## Ag2 Be1 S4 Sn1 (space group No. 121)
HSE results
bulk modulus calculated with the HSE06 hybrid functional: 64 GPa
modulus of rigidity from HSE06: 24 GPa
HSE06 Young's modulus: 64 GPa